Q: What does r²SCAN shifted to the HSE06 gap give for hilgardite-1A (Ca2B5O9Cl·H2O)?
A: The refractive index at 589 nm (at 38° from b) is 1.64, the refractive index at 589 nm (at 54° from c) is 1.64 and the refractive index at 589 nm (at 16° from a) is 1.68.

Q: What does r²SCAN+rVV10 shifted to the HSE06 gap give for monoclinic C11H12N2O2 (P2_1)?
A: The refractive index at 589 nm (at 40° from a) is 1.58, the refractive index at 589 nm (along b) is 1.81 and the refractive index at 589 nm (at 29° from c) is 1.92.

Task: estimate the r²SCAN+rVV10 shifted to the HSE06 gap result for FrMnCmSe3 (Cmcm).
Answer: refractive index at 589 nm (along a) 2.49, refractive index at 589 nm (along b) 2.28 and refractive index at 589 nm (along c) 2.52

Q: What does r²SCAN shifted to the HSE06 gap give for monoclinic potassium magnesium uranium sulfide (K3Mg2US6) (C2/m)?
A: The refractive index at 589 nm (perpendicular to the ab plane) is 2.12, the refractive index at 589 nm (along b) is 2.25 and the refractive index at 589 nm (along a) is 2.25.

Task: estimate the r²SCAN+rVV10 shifted to the HSE06 gap result for Ba5Cd2As4O2 (C2/m).
Answer: refractive index at 589 nm (at 21° from a) 3.41, refractive index at 589 nm (along b) 3.50 and refractive index at 589 nm (at 63° from c) 3.79

Q: What does r²SCAN+U shifted to the HSE06 gap give for tetragonal Cu1 Ni1 O6 Te1 (P4_2nm)?
A: The refractive index at 589 nm (across c) is 4.36 and the refractive index at 589 nm (along c) is 5.04.

Q: What does r²SCAN+rVV10 shifted to the HSE06 gap give for C5H4O2N4 (P-1)?
A: The refractive index at 589 nm (nearly perpendicular to the ac plane) is 1.50, the refractive index at 589 nm (at 10° from a) is 1.92 and the refractive index at 589 nm (at 30° from c) is 2.06.

Q: What does r²SCAN+rVV10 shifted to the HSE06 gap give for KMgZnCl5 (C2/c)?
A: The refractive index at 589 nm (at 3° from a) is 1.69, the refractive index at 589 nm (along b) is 1.70 and the refractive index at 589 nm (nearly perpendicular to the ab plane) is 1.71.